Calculated properties

DFT (r2SCAN) gives La4Sb3O4 (Amm2) a unscreened plasma energy of free electrons of 2.73 eV, a least unscreened plasma energy over polarisations of 0.31 eV, a lowest plasmon of 1.41 eV, a width of clear window above plasmon of 0.20 eV and a sunlight absorbed by an opaque piece of 61 %. DFT (r2SCAN) predicts that GaZrRu2 (P4/mmm) has a unscreened plasma energy of free electrons of 5.08 eV, a least unscreened plasma energy over polarisations of 4.55 eV, a lowest plasmon of 16.18 eV, a sunlight absorbed by an opaque piece of 49 %, a daylight through a 10 nm film of 24 % and a width of hyperbolic range of 0.00 eV. DFT (r2SCAN) gives Sn6Rh4Y (I-42m) a unscreened plasma energy of free electrons of 2.97 eV, a least unscreened plasma energy over polarisations of 2.51 eV, a lowest plasmon of 14.65 eV, a sunlight absorbed by an opaque piece of 52 %, a daylight through a 10 nm film of 21 % and a width of hyperbolic range of 0.00 eV. DFT (r2SCAN) predicts that YMg2S3 (P-3m1) has a unscreened plasma energy of free electrons of 3.42 eV, a least unscreened plasma energy over polarisations of 1.19 eV, a lowest plasmon of 1.63 eV, an interband onset of 1.80 eV, a width of clear window above plasmon of 0.17 eV and a sunlight absorbed by an opaque piece of 66 %. DFT (r2SCAN) gives Zn2Ni2NbTi2 (R-3m) a unscreened plasma energy of free electrons of 3.52 eV, a least unscreened plasma energy over polarisations of 3.44 eV, a lowest plasmon of 13.96 eV, a sunlight absorbed by an opaque piece of 41 %, a daylight through a 10 nm film of 22 % and a width of hyperbolic range of 0.00 eV. DFT (r2SCAN) predicts that PtPd6Sc2 (Fmmm) has a unscreened plasma energy of free electrons of 4.54 eV, a least unscreened plasma energy over polarisations of 4.15 eV, a lowest plasmon of 8.82 eV, a sunlight absorbed by an opaque piece of 42 %, a daylight through a 10 nm film of 19 % and a width of hyperbolic range of 0.00 eV. DFT (r2SCAN) gives NbAgAu2 (P4/mmm) a unscreened plasma energy of free electrons of 6.29 eV, a least unscreened plasma energy over polarisations of 4.79 eV, a lowest plasmon of 11.24 eV, a plasmonic quality −ε1/ε2 at 633 nm of 0.59, a sunlight absorbed by an opaque piece of 32 % and a daylight through a 10 nm film of 29 %. DFT (r2SCAN) gives Ca2ScRh5Ge2 (P4/mbm) a unscreened plasma energy of free electrons of 3.62 eV, a least unscreened plasma energy over polarisations of 2.87 eV, a lowest plasmon of 12.28 eV, a plasmonic quality −ε1/ε2 at 633 nm of 0.16, a sunlight absorbed by an opaque piece of 44 % and a daylight through a 10 nm film of 36 %. DFT (r2SCAN) predicts that ZnRuY2 (P4/mmm) has a unscreened plasma energy of free electrons of 5.08 eV, a least unscreened plasma energy over polarisations of 5.03 eV, a lowest plasmon of 12.34 eV, a plasmonic quality −ε1/ε2 at 633 nm of 0.04, a sunlight absorbed by an opaque piece of 43 % and a daylight through a 10 nm film of 30 %. DFT (r2SCAN) gives AgPd3Ca2Sb4 (P-4m2) a unscreened plasma energy of free electrons of 3.88 eV, a least unscreened plasma energy over polarisations of 3.25 eV, a lowest plasmon of 2.23 eV, a width of clear window above plasmon of 0.00 eV, a plasmonic quality −ε1/ε2 at 633 nm of 0.64 and a sunlight absorbed by an opaque piece of 42 %.